Computed values

ReB₂ (space group #166) was studied in DFT-PBEsol, where its theoretical electronic band gap equals 0.00 eV. Dy3MgRh3 (space group R-3) was studied in DFT-PBE (remark: 4f levels left out), where its theoretical electronic band gap equals 0.00 eV. SrRaI₃ (space group #36) was studied in r²SCAN+rVV10, where its theoretical density equals 5.30 g/cc, its energy above the lowest-energy combination of other phases equals 41 meV per atom and its cohesive energy (E_coh) equals 3.38 eV per atom. Within DFT-HSE06, HgRbAs (space group #194) is found to have a theoretical electronic band gap of 0.00 eV. PbZnYb (space group #186) was studied in DFT-r2SCAN, where its theoretical density equals 10.25 g/cc, its energy above the lowest-energy combination of other phases equals -6 meV per atom, its cohesive energy (E_coh) equals 2.58 eV per atom and its DOS(EF) equals 0.25 per eV per atom. Within EAM (force field), PdCo₅ (space group #164) is found to have an elastic modulus C44 of 58.36 GPa, a Poisson's ratio (Hill) of 0.352, a longitudinal sound speed in the polycrystalline material of 5.313 km/s, a polycrystalline transverse sound velocity of 2.538 km/s and a ΘD (elastic) of 372.3 K. CdGeN2 (space group I-42d) was studied in DFT-HSE06, where its formation energy from the elements equals 0.02 eV per atom. Within r²SCAN+rVV10, CaBaAs₂O₇ (space group #14) is found to have a net spin moment of 0.00 μB per atom. Within DFT-r2SCAN, the (001) Sn₂Al₂Ba surface (space group #139) is found to have a surface formation energy of 0.39 J/m2. Within PET-OMat-S+D3(BJ) (machine-learned potential), GaAlScN₃ (space group #156) is found to have a formation energy from the elements of -1.19 eV per atom. Within DFT-r2SCAN, La17Sc15O48 (space group P-1) (remark: without LO-TO splitting) is found to have a maximum zone-center phonon frequency (no LO-TO splitting) of 667 cm-1. Within DFT-HSE06, TaCsO₃ (space group #227) is found to have a theoretical electronic band gap of 4.57 eV. Within DFT-HSE06, Tl₄CsF₅ (space group #2) is found to have a theoretical lowest direct bandgap of 4.22 eV. Within DFT-r2SCAN, hexagonal close-packed Ti (+1.6% biaxial strain parallel to (0001)) is found to have a minimum optical phonon frequency ω_min at the Γ point (imaginary modes negative) of 151.8 cm-1. PtCaP (space group #109) was studied in DFT-PBEsol, where its formation energy from the elements equals -1.16 eV per atom. Within DFT-r2SCAN, Pb₂Ag₃K₂O₆ (space group #162) is found to have a formation energy from the elements of -0.90 eV per atom. Hf2TaC3 (space group P-3m1) was studied in optB86b-vdW, where its formation energy from the elements equals -0.98 eV per atom. ZnMgSe₂ (space group #156) was studied in MACE-MPA-0 (machine-learned potential), where its formation energy from the elements equals -0.98 eV per atom. LiMgZrRh (space group F-43m) was studied in DFT-r2SCAN, where its formation energy from the elements equals -0.39 eV per atom. Within DFT-r2SCAN, the (11-20) surface of PbSb2O6-type CaSb2O6 (space group P-31m) (10.5 Å film) is found to have a surface ionization potential of 7.54 eV. Within r²SCAN+D4, AlGaI₂Cl₂ (space group #42) is found to have a net spin moment of 0.00 μB per atom. Within DFT-r2SCAN, CoMo₄B₃ (space group #140) is found to have a V/N of 10.9 Å³/atom. HfZrCN (space group #123) was studied in PET-OMat-S (machine-learned potential), where its B0 equals 238 GPa. MnNiMg₅O₈ (space group #71) was studied in DFT-PBE, where its V/N equals 9.8 Å³/atom. Within DFT (LDA), NbTi₂CN₂ (space group #107) (remark: doubtful: it includes the strain energy of another functional's geometry) is found to have a formation energy from the elements of -1.76 eV per atom. Within DFT-r2SCAN, Cr₂Li₄O₅ (space group #12) is found to have a V/N of 8.4 Å³/atom. Pt₆GeIn (space group #123) (external pressure of 1.5 GPa) was studied in DFT-PBEsol, where its near-Fermi-level density of states (DOS, window half-width ≈ 0.2 eV) equals 0.505 states/eV per atom. NiAs-type SnCu (space group P63/mmc) (at 2 GPa) was studied in vdW-DF-cx, where its near-Fermi-level density of states (DOS, window half-width ≈ 0.2 eV) equals 0.313 states/eV per atom and its mean carrier speed at the Fermi energy equals 11.53 10⁵ m/s. Within DFT-PBEsol, VTaCN (space group #156) (keeping the TaNbCN lattice) is found to have a near-Fermi-level density of states (DOS, window half-width ≈ 0.2 eV) of 0.871 states/eV per atom, a mean carrier speed at the Fermi energy of 2.353 10⁵ m/s, a spin polarisation of the electronic states near the Fermi level of -1.89 %, a max. atomic spin moment ms of 0.604 μ_B, an unscreened plasma energy averaged over polarisation directions of 3.615 eV and a Drude plasma frequency for light polarized in the basal plane of 3.068 eV. CuRbCl₃ (space group #14) was studied in r²SCAN+rVV10, where its theoretical density equals 3.39 g/cc, its energy above the lowest-energy combination of other phases equals 22 meV per atom and its cohesive energy (E_coh) equals 3.21 eV per atom. Within DFT-PBEsol, SnSiO3 (space group R-3) (remark: without LO-TO splitting) is found to have a maximum zone-center phonon frequency (no LO-TO splitting) of 775 cm-1. Within DFT (LDA), AlBaSiH (space group #156) is found to have an effective mass of electrons of 0.26 m_0.